* TaRuOsAl [F-43m], 189Os Mössbauer spectrum: DFT (r2SCAN) isomer shift δ at the Os site referred to the iridium-189 source -0.07 mm/s, Os Mössbauer quadrupole coupling constant e²qQ 0.00 mm/s